- Sn2P2Se6 (tin hexaselenohypodiphosphate) in No. 14: AM05 unit-cell volume (Z = 2) 508.8 Å³, volume per atom 25.44 Å³
- SeCl4 in C2/c: LAK volume of the conventional unit cell (80 atoms) 2167 Å³, volume per atom 27.09 Å³
- CoRhTa in No. 194: r2SCAN unit cell volume (6 atoms) 81.90 Å³
- Mo2WNb2 in No. 166: PET-OMAD-S (machine-learned potential) cell volume (hexagonal axes) 243.3 Å³, number of formula units Z 3
- AlBiSc2O6 in No. 187: SevenNet-0 (machine-learned potential) unit cell volume (Z = 1) 132.2 Å³, volume per atom 13.22 Å³
- CsIr2O4 in P21/m: r2SCAN volume of the conventional unit cell 234.2 Å³, number of formula units Z 2, volume per atom 16.73 Å³
- AlMg3Ba2 in No. 166: LDA unit cell volume (hexagonal axes, 18 atoms) 521.7 Å³
- TeO2 (tellurium(IV) oxide) in No. 96: MACE-MPA-0 (machine-learned potential) unit cell volume 193.3 Å³, number of formula units Z 4
- Zn5MgS2Se4 in No. 8: MACE-MPA-0 (machine-learned potential) volume of the conventional unit cell 554.2 Å³, number of formula units Z 2
- Li3NaC4N4 in No. 6: r2SCAN (remark: doubtful: the cell isn't fully relaxed) cell volume 231.3 Å³, number of atoms in the cell 12
- Ga2ZnIr2Co2Ru in No. 99: MACE-MPA-0 (machine-learned potential) unit cell volume 106.8 Å³, number of atoms in the cell 8
- AlIn5O4 in No. 166: r2SCAN cell volume (hexagonal axes, 120 atoms) 1966 Å³, volume per atom 16.38 Å³
- SnRh3 in No. 221: PET-OMAD-S (machine-learned potential) unit cell volume (Z = 1) 59.46 Å³
- ZrHf2GeO8 in No. 65: PBEsol unit cell volume 280.7 Å³, number of atoms in the cell 24
- VMo2TaSi4 in No. 25: PBEsol volume of the unit cell (Z = 1) 114.8 Å³
- TlAlAg2S4 in No. 82: r2SCAN cell volume (16 atoms) 373.5 Å³